DFT results

compound & space group & theory & remark & result \\
\hline
PtIr$_{4}$Mn$_{7}$ & #115 & r²SCAN & the magnetic order is undecided & total spin moment 0.00 μB/formula unit \\
rutile-type WO$_{2}$ & - & r²SCAN & - & total spin moment 0.00 μB/formula unit \\
L10 NiFe & P4/mmm & GGA-PBE & - & magnetic moment 3.15 μB per formula unit \\
Zr$_{3}$SiC$_{2}$ & #194 & r²SCAN & - & total spin moment 0.00 μB per formula unit \\
La3Mg & Pm-3m & GGA-PBE & - & magnetic moment per formula unit 0.00 μB \\
SrSI & #12 & r²SCAN+rVV10 & - & magnetic moment 0.00 μB/formula unit \\
S$_{2}$O$_{2}$Cl$_{5}$ & #1 & r²SCAN+D4 & - & net moment per formula unit 0.00 μB \\
B2 TiCo & Pm-3m & OFR2 & - & net moment per formula unit 0.89 μB \\
CrB-type CaSi & Cmcm & r²SCAN & - & total magnetic moment 0.00 μB/formula unit \\
BaMo$_{2}$O$_{14}$P$_{3}$ & #9 & r²SCAN+U & - & total spin moment per formula unit 1.0 μB \\
Fe2B & I4/mcm & GGA-PBEsol & - & magnetic moment 3.24 μB/formula unit \\
Rb$_{2}$RhC$_{2}$O$_{6}$ & #12 & r²SCAN & - & magnetic moment 0.00 μB/formula unit \\
TlAgCo2Cl6 & C2/c, No. 15 & r²SCAN+U+rVV10 & - & net magnetic moment 0.00 μB per formula unit \\
Be$_{4}$MoTa & #164 & r²SCAN & - & total magnetic moment 0.00 μB/formula unit \\
ZnPt$_{2}$Sc & #225 & r²SCAN & - & net moment 0.00 μB/formula unit \\
RuNi2Pt2Pd & I4mm & HSE & another spin order may be lower & total magnetic moment per formula unit 2.67 μB \\
AlNa$_{3}$K$_{3}$O$_{4}$F & #186 & r²SCAN & - & net magnetic moment 0.00 μB/formula unit \\
CrCu$_{2}$Cl$_{6}$ & #2 & r²SCAN+U+rVV10 & - & magnetic moment 2.00 μB/formula unit \\
LaCa$_{2}$N & #139 & r²SCAN & the magnetic order is undecided & total spin moment per formula unit 0.2 μB \\
BeIr$_{2}$Fe & #225 & r²SCAN & - & magnetic moment per formula unit 4.14 μB \\
SbFeO$_{3}$ & #161 & PBE+U & - & net magnetic moment 0.00 μB/formula unit \\
double perovskite ReCoBa$_{2}$O$_{6}$ & - & r²SCAN+U & - & magnetic moment per formula unit 2.0 μB \\
LaLuHg2 & Fm-3m & GGA-PBE & - & magnetic moment 0.00 μB/formula unit \\
ZrLa$_{2}$CaO$_{6}$ & #14 & r²SCAN & - & total magnetization per formula unit 0.00 μ_B \\
Cr$_{2}$SbTe & #187 & GGA-PBEsol & another spin order may be lower & magnetic moment per formula unit 6.04 μB \\
NiGeF$_{4}$ & #15 & r²SCAN & another spin order may be lower & magnetic moment per formula unit 2.00 μB \\
Ga$_{2}$CoGeO$_{6}$ & #15 & r²SCAN+U & - & magnetic moment 0.00 μB per formula unit \\
VHfP$_{2}$ & #44 & rVV10 & another spin order may be lower & total spin moment 0.58 μB per formula unit \\
CuMgPI & #160 & PBE+D3(BJ) & - & magnetic moment 0.27 μB per formula unit \\
MgAgCsTe$_{2}$ & #14 & r²SCAN+rVV10 & - & magnetic moment 0.00 μB/formula unit \\
Rb$_{5}$OCl$_{3}$ & #123 & r²SCAN & - & total magnetic moment 0.00 μB per formula unit \\
CuLi$_{3}$F$_{6}$ & #14 & GGA-PBE & - & total spin moment per formula unit 2.0 μB \\